[an optimally tuned hybrid (PBE-based, with a spin-orbit correction)] chalcopyrite CuGaS2 in I-42d: calculated Eg^dir − Eg (optimally tuned hybrid) = 0.00 eV
[an optimally tuned hybrid (PBE-based, with a spin-orbit correction)] tetragonal barium yttrium tantalate: calculated Eg^dir − Eg (optimally tuned hybrid) = 0.00 eV
[an optimally tuned hybrid (PBE-based, with a spin-orbit correction)] C6Te2F12 in P21/c: calculated Eg^dir − Eg (optimally tuned hybrid) = 0.02 eV